Calculations on spinel CdCr2Se4 [Fd-3m] with rev-vdW-DF2 yield a cell volume of 1256 Å³ and a number of formula units Z of 8.
With r2SCAN+rVV10, we obtain for GdBiBr6 [C2, No. 5] a cell volume V (Z = 2) of 563.8 Å³.
With PBE+U, we obtain for AgCoF4 [P213, No. 198] a cell volume V of 378.0 Å³ and a number of atoms in the cell of 24.
With PBEsol, we obtain for HfN [P63/mmc, No. 194] a cell volume V of 47.32 Å³ and a number of formula units Z of 2.
Calculations on AgGaTe2 [I-42d] with optB88-vdW yield a unit cell volume of 516.3 Å³, a number of formula units Z of 4 and a volume per atom of 32.27 Å³.
Calculations on CsCu2VTe4 [Ama2, No. 40] with r2SCANh yield a volume of the unit cell (Z = 4) of 1030 Å³ and a volume per atom of 32.19 Å³.
With PBEsol, we obtain for Ge4S2SeTe [P21/m, No. 11] a unit cell volume of 345.2 Å³, a number of formula units Z of 2 and a volume per atom of 21.57 Å³.
With HSE06, we obtain for GaSe2 [P1] a cell volume (6 atoms) of 162.2 Å³ and a volume per atom of 27.03 Å³.
With r2SCAN, we obtain for cryolite-type Na3YF6 [P21/c] a unit cell volume (20 atoms) of 278.0 Å³.
Calculations on NaTlTa2O6 [Pnma, No. 62] with r2SCANh yield a unit cell volume of 582.4 Å³, a number of atoms in the cell of 40 and a volume per atom of 14.56 Å³.
With r2SCAN, we obtain for SrPt3B2 [P6/mmm] a unit cell volume of 87.24 Å³ and a number of formula units Z of 1.
With GAM, we obtain for TaHf2MoCo2 [Fmm2, No. 42] a unit cell volume of 386.0 Å³, a number of atoms in the cell of 24 and a volume per atom of 16.08 Å³.
With AM05, we obtain for CaPtNiGa2 [I-4m2, No. 119] a unit cell volume of 171.7 Å³ and a number of atoms in the cell of 10.
Calculations on Ta4Pt3 [P6/mmm, No. 191] with PBEsol yield a unit cell volume (Z = 1) of 115.3 Å³.
Calculations on rock-salt ScP [Fm-3m] with r2SCAN yield a volume of the unit cell (8 atoms) of 150.4 Å³ and a volume per atom of 18.80 Å³.
Calculations on zinc-blende GaAs [F-43m] with PET-OMat-S (machine-learned potential) yield a unit cell volume of 190.6 Å³, a number of atoms in the cell of 8 and a volume per atom of 23.83 Å³.